According to r2SCAN, the (100) surface of Ag$_2$Cu$_5$ (I4/mmm) (4.1 Å film) has a vacuum work function of 4.19 eV.